First-principles data

Crystal, Space group, Method, Calculated least direct gap [eV], Calculated band gap with spin-orbit coupling [eV]
triclinic C24H23NO5S, "P1, #1", HSE06, 2.99, 2.99